- high-temperature clinoenstatite (MgSiO3) [C2/c]: PET-OMat-S (machine-learned potential) unit cell volume 446.9 Å³, number of formula units Z 8
- Ra2OsO6 [P-3m1]: r²SCAN cell volume V (9 atoms) 137.4 Å³
- SrCaCuGe2Si [Fmmm, orthorhombic]: r²SCAN cell volume V (48 atoms) 1068 Å³
- Pd2B [Pnnm, orthorhombic]: r²SCAN volume of the unit cell (Z = 2) 76.08 Å³, volume per atom 12.68 Å³
- RbAgIn2Br8 [P-1, triclinic]: PBEsol unit cell volume 369.5 Å³, number of formula units Z 1, volume per atom 30.79 Å³
- Cu2SiSe3 [Cc, monoclinic]: PET-OMat-S+D3(BJ) (machine-learned potential) volume of the unit cell 488.5 Å³, number of atoms in the cell 24
- La3PbN [Pm-3m]: r2SCAN+rVV10 cell volume V (5 atoms) 133.1 Å³
- β-manganese monoboride: PBE cell volume V (Z = 4) 66.69 Å³
- Rb2AuCuSe2 [C2/m, monoclinic]: PBEsol cell volume 401.9 Å³, number of atoms in the cell 12
- Nb3ZrSi2Sn2 [P-6m2, hexagonal]: HSE06 cell volume 312.3 Å³, number of atoms in the cell 16
- CsInTe2 [C2/c, monoclinic]: PBE volume of the conventional unit cell (Z = 16) 2932 Å³
- α-ZrSi [Pnma]: LDA volume of the unit cell (Z = 4) 135.3 Å³, volume per atom 16.92 Å³
- ordered Ga0.5Al0.5Sb [R3m, rhombohedral]: r2SCAN+D4 cell volume V (hexagonal axes) 345.9 Å³, number of atoms in the cell 12
- TiO(NO3)2 [C2/c]: r2SCAN+rVV10 cell volume V 532.0 Å³, number of atoms in the cell 40
- hcp vanadium [P6_3/mmc, hexagonal]: PBEsol unit cell volume (2 atoms) 26.64 Å³
- WSe3 (tungsten triselenide) [P4/ncc, tetragonal]: PBE+D3(BJ) volume of the conventional unit cell (16 atoms) 444.3 Å³, volume per atom 27.77 Å³